Q: What does DFT-r2SCAN give for Zn2PtLaGe (Imm2)?
A: The absorption cross section per particle volume (C_abs/V) for a small sphere immersed in water, 400 to 700 nm is 20 μm²/μm³ and the absorption cross section per particle volume (C_abs/V) for a small sphere immersed in water, 700 to 1350 nm is 6.1 μm²/μm³.

Task: estimate the DFT-r2SCAN result for RhHf2 (Fd-3m).
Answer: interband ε_2 at 3 eV 17 and interband ε_2 at 5 eV 10

Task: estimate the r2SCAN+rVV10 result for IrRh (R-3m) (partner: sapphire(0001)).
Answer: adhesion energy per unit area on α-Al2O3(0001) calculated with r2SCAN+rVV10 2.09 J/m2 and wetting ratio W_a/W_c on α-Al₂O₃(0001) from r2SCAN with rVV10 dispersion 0.37

Task: estimate the N12 result for a Sb_Al center in AlTa2C MAX phase (site fraction 1/8).
Answer: density of states within about 0.4 eV of the Fermi energy 0.363 states/eV per atom

Q: What does DFT-r2SCAN give for PdSnSb (P21/c)?
A: The plasma energy is 2.60 eV, the Fermi velocity v_F (rms) is 5.55 ×10⁵ m/s, the ρλ is 44.0 ×10⁻¹⁶ Ω m², the smallest intraband plasma frequency is 2.32 eV, the maximum plasma energy ħω_p is 3.03 eV and the best-axis ρλ is 35.2 ×10⁻¹⁶ Ω m².

Q: What does DFT-r2SCAN give for In5PtCa (P4/mmm)?
A: The minimum platinum–indium bond distance d_min is 2.80 Å, the In–In nearest-neighbor distance is 3.03 Å and the minimum calcium–indium bond distance d_min is 3.25 Å.

Q: What does r2SCAN+rVV10 give for C8H5NO2 (P-1)?
A: The n(N 2p) per atom summed over filled states is 3.5 and the VBM-referenced center of mass of the occupied N 2p partial DOS is -3.10 eV.

Task: estimate the DFT-r2SCAN result for ReN (P63/mmc).
Answer: ΔH_f 0.0 eV/atom

Q: What does r2SCAN+U give for Ni3CuK4F12 (I4/mmm)?
A: The absolute value of eQV_zz/h at the copper nucleus is 160 MHz and the frequency of the uppermost Cu NQR line is 79.9 MHz.

Task: estimate the PBE0-1/3 result for GaAlSSe2 (Cc) (-1.5% biaxial strain in the (001) plane).
Answer: lowest zone-centre optic mode frequency (negative when imaginary) 68.19 cm⁻¹

Q: What does DFT-r2SCAN give for Sm2US5 (Pnma)?
A: The m_h* along b is 1.1 m₀, the effective mass of holes in the c direction is 7.0 m₀ and the effective mass of holes in the a direction is 30 m₀.

Task: estimate the DFT-r2SCAN result for VTaB4 (P6/mmm).
Answer: unscreened free-electron (Drude) plasma energy 5.58 eV, unscreened plasma energy (minimum over polarisation directions) 5.44 eV, localized surface plasmon resonance quality factor −ε_1/ε_2 at 633 nm 0.98, α_s (opaque sample) 31 %, daylight transmittance of a 10 nm film 31 % and width of the hyperbolic frequency range 0.00 eV

Q: What does DFT-r2SCAN give for the (010) surface of HfZrOsPdSb2 (Pmm2) (remark: may be polar)?
A: The specific surface energy is 1.7 J/m2.

Task: estimate the DFT-r2SCAN result for B1 yttrium antimonide.
Answer: ΔH_f -1.4 eV/atom
In experiments on it, the formation enthalpy is -53 kcal/mol, or -1.15 eV/atom (NaCl type).

Q: What does DFT-PBEsol give for ordered Sr0.5Ca0.5HgSn (P3m1)?
A: The B_0 is 47 GPa.

Q: What does DFT-r2SCAN give for the (310) surface plane of Ni3Th3As4 (I-43d) (treated as non-magnetic) (remark: may be polar)?
A: The specific surface energy is 1.5 J/m2.

Q: What does DFT-r2SCAN give for AlIn2Pd2 (P-3m1)?
A: The D(E_F) is 0.24 per eV per atom.

Q: What does r2SCAN+rVV10 give for Cs3Ca2Br4Cl3 (Immm)?
A: The CBM effective mass is 0.43 m₀.

Task: estimate the DFT-r2SCAN result for Pd2NpSi2 (I4/mmm).
Answer: CIELAB lightness L* 76, a* 1, CIE 1976 b* coordinate 9 and C*_ab 9

Q: What does r2SCAN+rVV10 give for AuCeSb (P6_3/mmc)?
A: The plasma energy is 0.42 eV, the Fermi velocity v_F (rms) is 2.11 ×10⁵ m/s, the ρλ is 613 ×10⁻¹⁶ Ω m², the smallest intraband plasma frequency is 0.29 eV, the maximum plasma energy ħω_p is 0.48 eV and the best-axis ρλ is 510 ×10⁻¹⁶ Ω m².

Task: estimate the r2SCAN+rVV10 result for HfSe7P2 (P1).
Answer: net magnetization 0.0 μB per atom

Task: estimate the DFT-r2SCAN result for PdMgP (P-62m).
Answer: CIELAB lightness L* 61, a* -8, CIE 1976 b* coordinate -12 and C*_ab 15

Task: estimate the r2SCAN+U+rVV10 result for CuMn5Br12 (C2/m).
Answer: maximum sphere-projected spin moment 4.55 μ_B

Task: estimate the DFT (LDA) result for Si substituting for Ge in ZrCuGeAs (P4/nmm) (12.5% Si).
Answer: density of states within about 0.4 eV of the Fermi energy 0.191 states/eV per atom